Simulation summary

Compound & Space group & System & Method & Remark & Result \\
\hline
titanium telluride (Ti$_3$Te$_2$) & I4/mmm, #139 & same cell size and shape as Hf$_3$Te$_2$ & rVV10 & - & lowest zone-center optical phonon frequency (negative if imaginary) 48.62 cm^-1 \\
K2S3 & Cmc21 & +1.6% uniaxial strain along [100] & DFT (PBEsol) & - & longest K bond length in the first coordination shell 3.574 Å; mean strain normal to the load axis -0.459 % \\
intermetallic La$_3$NiRu & Pmmn, #59 & - & DFT (r2SCAN) & - & μ_0M_s 0.047 T; spin polarization at the Fermi level -2 % \\
K$_2$BrI & R-3m, #166 & - & DFT (r2SCAN) & - & lowest zone-center optical phonon frequency (negative if imaginary) 61.40 cm^-1 \\
K$_3$Tm(PO$_4$)$_2$ & P2$_1$/m, #11 & evaluated at temperature T = 300 K & DFT (r2SCAN) & - & 100 × F$_{cubic}$/F$_{harmonic}$ at classical thermal displacements 14; percent of lattice heat conduction due to interband phonon tunneling 24 \\
AgO & P21/c & holes & HSE06 with spin–orbit coupling & - & Seebeck coefficient (1e+18 cm⁻³ doping, 600 K) 722 uV/K; Seebeck coefficient (1e+19 cm⁻³ doping, 600 K) 570 uV/K; Seebeck coefficient (1e+20 cm⁻³ doping, 600 K) 373 uV/K; Seebeck coefficient (1e+21 cm⁻³ doping, 600 K) 181 uV/K \\
calcium gold phosphide (Ca$_6$Au$_5$P) & Immm, #71 & - & DFT (r2SCAN) & - & number of 5d electrons per gold atom in filled states 9.9; gold 5d band centre (filled states only, Fermi level at zero) -4.73 eV; number of 3p electrons per phosphorus atom in filled states 4.9; phosphorus 3p band centre (filled states only, Fermi level at zero) -2.38 eV \\
cesium silver gold bromide (CsAg$_2$AuBr$_8$) & P-1, #2 & - & r2SCAN+rVV10 & - & mean net atomic charge of Cs from Bader analysis 0.88 e; mean net atomic charge of Ag from Bader analysis 0.50 e; mean net atomic charge of Au from Bader analysis 0.50 e; mean net atomic charge of Br from Bader analysis -0.30 e \\
Ba$_2$FeO$_2$F$_2$ & I4/mmm, #139 & - & DFT (r2SCAN) & - & lowest zone-center optical phonon frequency (negative if imaginary) 89.71 cm^-1 \\
copper manganese platinum oxide (CuMnPtO$_6$) & C2/c, #15 & - & r2SCAN+U & - & average Bader volume of Cu 8.8 Å3; average Bader volume of Mn 6.5 Å3; average Bader volume of Pt 11.5 Å3; average Bader volume of O 10.8 Å3 \\
calcium magnesium cadmium oxide (CaMg$_2$CdO$_4$) & Cmmm, #65 & - & v2-sregTM & - & average electron effective mass 0.30 mₑ \\
ThRb2I2Cl4 & I4/mmm & - & r2SCAN+rVV10 & - & E_above_hull 60 meV per atom; cohesive energy (E$_{coh}$) 3.95 eV atom⁻¹; ρ 3.99 g cm⁻³; formation energy with SOC -2.154 eV atom⁻¹ \\
barium tantalum oxide (BaTa$_6$O$_{16}$) & Amm2, #38 & K incorporated on the Ba sublattice & r2SCAN, against HSE06's band edges & - & acceptor charge transition level referenced to the VBM 0.48 eV; min(E$_T$ − E$_V$, E$_C$ − E$_T$) for the deepest defect level 0.48 eV \\
indium gallium telluride (InGaTe$_3$) & Cc, #9 & - & r2SCAN+rVV10 & - & K$_0$ 28 GPa \\
AgZnIrF6 & P-31c & - & DFT (r2SCAN) & - & optical permittivity ε$_{opt}$ 2.76; ionic dielectric constant 3.00; RI 1.66; birefringence Δn 0.076; normal-incidence reflectivity from ε$_∞$ 0.062; clamped-ion polarisability 11.4 Å³ per formula unit \\
Cs$_2$In$_2$As$_2$S & - & slab model of the (110) surface, ~12 Å thick, indexed on the ordered crystal's axes, outermost Cs replaced by K & DFT (PBEsol) & - & mean nearest-neighbour (NN) spacing 2.764 Å; out-of-plane distance between the outermost atoms 11.17 Å; separation between a replacement atom and the closest atom in the rest of the thin film 3.098 Å \\
strontium aluminum oxide (Sr$_2$Al$_2$O$_5$) & Ima2, #46 & - & r2SCAN, of the electrons alone, at long wavelengths & - & RI 1.814; birefringence Δn 0.021 \\
protactinium plutonium sulfide (PaPuS$_3$) & Pnma, #62 & - & DFT (r2SCAN) & - & ρλ along the worst axis 141 ×10⁻¹⁶ Ω m²; spin polarization of the current -15 % \\
Hf5Si3 & P63/mcm & - & PBEsol with spin–orbit coupling & - & total e–ph coupling constant 0.27; share of the total EPC constant due to the three lowest-frequency phonon branches 9 %; superconducting T$_c$ 0.00 K; T$_c$^aniso 0.00 K; electronic specific heat coefficient γ including electron-phonon enhancement 9.3 mJ/(K² mol of formula units); DOS at E$_F$ summed over both spin channels 0.39 per eV per atom \\
Al$_7$N$_2$P$_5$ & I-4m2, #119 & - & PET-OMat-S (machine-learned potential) & - & V/N 17.3 A^3/atom \\
KLi2CuI4 & I-42m & - & r2SCAN+rVV10 & - & electric field gradient V$_{zz}$ at I -12.2 ×10²¹ V/m²; electric field gradient asymmetry η at the iodine nucleus 0.41; I NQCC (absolute value) 202 MHz; highest NQR transition frequency for I 58.8 MHz \\
lutetium yttrium oxide (Lu$_{11}$Y$_5$O$_{24}$) & P1, #1 & - & DFT (r2SCAN) & - & DOS effective mass m$_d$* of the conduction band 0.48 mₑ; effective density of states in the conduction band at room temperature 8.3e+18 per cm³; CB1–CB2 separation 0.75 eV; valence-band hole effective mass 4.8 mₑ; hole density-of-states effective mass 6.4 mₑ; effective DOS N$_v$ (T = 300 K) 4.1e+20 per cm³ \\
Sr$_2$Au$_4$Ge$_3$As & P-4m2, #115 & - & DFT (r2SCAN) & - & unscreened Drude plasma frequency ħω_p 4.24 eV; lowest of the three principal unscreened plasma energies 3.07 eV; lowest plasmon excitation energy 12.54 eV; plasmonic figure of merit −ε′/ε″ at 633 nm 0.37; opaque-surface solar absorptance α$_{sol}$ 39 %; luminous transmittance of a 10 nm thick film 36 % \\
C$_9$H$_{18}$ClNO$_2$ & P2$_1$, #4 & - & hybrid DFT (HSE06) & - & computed bandgap 6.66 eV \\
calcium chromium oxide (CaCrO$_3$) & P-1, #2 & - & r2SCAN+U & - & E_above_hull 97 meV per atom; ρ 4.00 g cm⁻³ \\
InGa$_{15}$Ge$_8$S$_8$(1 0 0) slab & C2, #5 & - & DFT (r2SCAN) & - & specific surface energy 0.73 J m-2 \\
zirconium sulfide (Zr$_2$S) & P6$_3$/mmc, #194 & at 5 GPa & DFT (r2SCAN) & - & a 3.397 Å; c 11.82 Å; ρ 6.032 g cm⁻³; mean nearest-neighbour (NN) spacing 2.624 Å; shortest S–neighbor distance in the first coordination shell 2.624 Å; longest S bond length in the first coordination shell 2.624 Å \\
amorphous Ta74Zr21Si5 oxide & - & - & r2SCAN+rVV10 & a learned potential made the glass & vibrational specific heat (harmonic, T = 100 K) 0.137 J g⁻¹ K⁻¹; vibrational specific heat (harmonic, T = 150 K) 0.202 J g⁻¹ K⁻¹; vibrational specific heat (harmonic, T = 200 K) 0.252 J g⁻¹ K⁻¹; vibrational specific heat (harmonic, T = 250 K) 0.291 J g⁻¹ K⁻¹; vibrational specific heat (harmonic, T = 300 K) 0.320 J g⁻¹ K⁻¹; vibrational specific heat (harmonic, T = 400 K) 0.359 J g⁻¹ K⁻¹ \\
β-SbO$_2$ & - & - & DFT (r2SCAN) & - & average Bader volume of Sb 13.2 Å3; average Bader volume of O 12.7 Å3 \\
B2 YbIn(111)/high-temperature hexagonal BaAl$_2$O$_4$(0001) junction & - & - & r2SCAN+rVV10 & this method failed a lab check: work of separation & work of separation 2.34 J m-2 \\
intermetallic Ba$_5$RhAu & C2/c, #15 & - & DFT (r2SCAN) & - & intraband plasma frequency 1.25 eV; Fermi-surface rms average of v$_F$ 2.40 ×10⁵ m/s; ρ·λ 80.7 ×10⁻¹⁶ Ω m²; lowest free-carrier plasma energy 1.18 eV; largest intraband plasma frequency 1.30 eV; best-axis ρλ 75.7 ×10⁻¹⁶ Ω m² \\
MgHg$_2$SeTe$_2$ & P3m1, #156 & - & DFT (r2SCAN) & - & lowest zone-center optical phonon frequency (negative if imaginary) 19.88 cm^-1; directionally averaged lattice thermal conductivity κ$_L$ at room temperature 0.990 W/m-K; lattice thermal conductivity perpendicular to the c axis at room temperature 1.107 W/m-K; lattice contribution to the c-axis thermal conductivity at room temperature 0.755 W/m-K; mean κ$_{lat}$ of the monoisotopic crystal at room temperature 0.994 W/m-K \\